Calculated properties

We ran r2SCAN+rVV10 on NaBa3TaS6 (R-3c) and found that its E_hull is 0.0 meV per atom, its cohesive energy per atom is 5.13 eV atom⁻¹, its ρ_calc is 4.67 g/cc and its spin-orbit-corrected formation energy per atom is -1.985 eV atom⁻¹.